Q: What does r2SCAN+U+rVV10 give for alpha-TeO2 (P41212)?
A: The unit cell volume (Z = 4) is 174.8 Å³.

Task: estimate the optB86b-vdW result for In₂S₃ (P-3m1, #164).
Answer: unit cell volume (10 atoms) 244.7 Å³

Task: estimate the DFT (r2SCAN) result for Li₂Cd₂O₃ (C2/m, #12).
Answer: cell volume (Z = 2) 165.1 Å³

Q: What does PBE+U give for Mn₅Tl₃O₁₄ (P31m, #157)?
A: The volume of the conventional unit cell is 335.9 Å³, the number of atoms in the cell is 22 and the volume per atom is 15.27 Å³.

Q: What does r2SCAN+rVV10 give for Ho₄MgS₇ (C2/m, #12)?
A: The cell volume V (Z = 2) is 521.5 Å³.

Task: estimate the DFT-PBEsol result for HfPtGe₂ (Pmn2₁, #31).
Answer: unit cell volume (Z = 2) 140.3 Å³

Q: What does r2SCAN+U+rVV10 give for Fe₂(SO₄)₂(OH)₂·7H₂O (P1, #1)?
A: The unit-cell volume (37 atoms) is 329.3 Å³.

Task: estimate the DFT-PBEsol result for CuMg3Zn2 (Amm2).
Answer: volume of the unit cell (Z = 2) 210.2 Å³ and volume per atom 17.52 Å³

Q: What does DFT-PBEsol give for HfNbPt₁₄ (Cmmm, #65)?
A: The cell volume V (Z = 2) is 490.4 Å³ and the volume per atom is 15.32 Å³.

Task: estimate the PET-OMAD-S (machine-learned potential) result for TaSi₂ (I4/mmm, #139).
Answer: conventional cell volume 86.46 Å³ and number of formula units Z 2

Q: What does PET-MAD-S 1.6+D3(BJ) (machine-learned potential) give for marcasite-type RuAs₂?
A: The volume of the conventional unit cell (6 atoms) is 99.86 Å³.

Task: estimate the hybrid DFT (HSE06) result for Rh5PtNi4 (P3m1) (remark: doubtful).
Answer: volume of the unit cell (Z = 1) 132.0 Å³ and volume per atom 13.20 Å³

Task: estimate the DFT-PBEsol result for Zn₂HfSe₄ (I-42m, #121).
Answer: cell volume V 353.0 Å³ and number of atoms in the cell 14

Q: What does DFT (r2SCAN) give for Li₃PaO₄ (I4/mmm, #139)?
A: The cell volume is 170.6 Å³ and the number of atoms in the cell is 16.

Task: estimate the DFT-PBE result for VW₂N₃ (R32, #155).
Answer: volume of the unit cell (hexagonal axes, 18 atoms) 176.7 Å³

Task: estimate the PET-OMat-S (machine-learned potential) result for SnCSi6 (R3m).
Answer: unit cell volume (hexagonal axes) 456.1 Å³ and number of atoms in the cell 24

Q: What does r2SCAN+U give for Sr3MnSb2O9 (P-3m1)?
A: The unit-cell volume (15 atoms) is 197.2 Å³.

Q: What does r2SCAN+rVV10 give for CuAlSeS (I212121)?
A: The cell volume is 315.2 Å³ and the number of atoms in the cell is 16.

Q: What does DFT (r2SCAN) give for Na₆(XeO₆)(O₂) (R-3, #148)?
A: The conventional cell volume (hexagonal axes, 45 atoms) is 612.9 Å³ and the volume per atom is 13.62 Å³.

Task: estimate the CHGNet 0.3.0 (machine-learned potential) result for PbGe2SSe2 (Imm2).
Answer: volume of the unit cell (12 atoms) 308.6 Å³

Task: estimate the hybrid DFT (HSE06) result for BiInO3 (Pna21).
Answer: cell volume V (Z = 4) 283.6 Å³

Task: estimate the MACE-MPA-0 (machine-learned potential) result for RuCo2NiRh2Al6 (Pmm2).
Answer: volume of the unit cell 152.7 Å³ and number of formula units Z 1

Q: What does DFT (r2SCAN) give for TaNbWRu3 (P4mm)?
A: The conventional cell volume is 93.66 Å³ and the number of formula units Z is 1.

Q: What does r2SCAN+U+rVV10 give for RbCaMn₂Br₈ (P-3, #147)?
A: The cell volume V is 388.8 Å³ and the number of atoms in the cell is 12.

Task: estimate the DFT-PBEsol result for Zr₄NiPtGe₂Si₂ (Cm, #8).
Answer: volume of the conventional unit cell 332.5 Å³ and number of formula units Z 2

Task: estimate the DFT (r2SCAN) result for Ca₂LaAg₂Al₇ (R-3m, #166).
Answer: volume of the unit cell (hexagonal axes, Z = 3) 737.3 Å³

Q: What does BLYP give for TiIrCuAl (F-43m, #216)?
A: The cell volume V is 236.7 Å³, the number of formula units Z is 4 and the volume per atom is 14.80 Å³.

Task: estimate the r2SCAN+rVV10 result for Na₃Ge₂Cl₇ (P1, #1).
Answer: unit cell volume 311.5 Å³ and number of atoms in the cell 12

Q: What does r2SCAN+SOC give for HfZr₃B₄ (Cm, #8)?
A: The cell volume V is 214.2 Å³ and the number of formula units Z is 2.

Q: What does DFT (r2SCAN) give for HfTe (I4₁md, #109)?
A: The unit-cell volume is 188.0 Å³, the number of formula units Z is 4 and the volume per atom is 23.50 Å³.

Q: What does PET-OMat-S (machine-learned potential) give for AgCu₂Ga (F-43m, #216)?
A: The unit cell volume is 227.9 Å³, the number of formula units Z is 4 and the volume per atom is 14.24 Å³.

Task: estimate the DFT (r2SCAN) result for Mn2SiO4 (Pnma).
Answer: unit cell volume (Z = 4) 322.0 Å³